NpSc₂Ag₂S₆ [C2/m] / HSE06 / theoretical direct band gap: 2.27 eV
CuPt-ordered Ga2AsP [R3m], O on As's site / r2SCAN with HSE06 band edges (remark: further charges may be stable) / ZPL position for hole capture by a center of charge -1: 0.94 eV / lattice relaxation energy for hole capture by the -1 charge state: 0.62 eV / average phonon energy ⟨ħω⟩ for hole trapping at a defect of charge -1: 16 meV / lower limit of the Huang-Rhys parameter for hole capture at q = -1: 38.5 / classical hole capture barrier (q = -1): 0.04 eV
NbZr [P4/nmm] / r²SCAN / phonon-induced electrical resistivity parallel to the basal plane at 300 K: 40.42 uOhm cm / phonon-induced electrical resistivity in the c direction at 300 K: 67.98 uOhm cm / λep: 1.432 / conduction-electron mean free path at 300 K: 1.642 nm; vs observed: Nb0.5Zr0.5 (alloy, Im-3m): resistivity 63 μΩ cm (polycrystal, 273 K, alloy wire); Nb0.5Zr0.5 (alloy, bcc, Im-3m): electron–phonon coupling constant 0.88 (by McMillan's formula)
GaMn₃Hf₂ [P6₃/mmc] / r²SCAN / Ga 4p orbital occupancy per atom: 2.9 / mean energy of the filled gallium 4p states measured from the Fermi level: -2.95 eV